Simulation summary

crystal & space group & functional & L* & CIELAB a* & color parameter b* & chroma (C*$_{ab}$) \\
\hline
Au5 In1 Zn1 & Cmcm, orthorhombic & DFT (r2SCAN) & 88 & 0.00 & 4 & 4 \\
Al4 Cu1 Rh1 Sr2 & Amm2, orthorhombic & DFT (r2SCAN) & 73 & 12 & 3 & 12 \\
Co1 Si2 Sr1 & Cmcm, orthorhombic & DFT (r2SCAN) & 67 & 5 & 3 & 6 \\
Au2 Ca7 Pt2 & Imm2, orthorhombic & DFT (r2SCAN) & 85 & -3 & 17 & 17 \\